First-principles data

Sr2CoO2Cl2 in I4/mmm / rev-vdW-DF2 / net magnetic moment: 0.3 μB/atom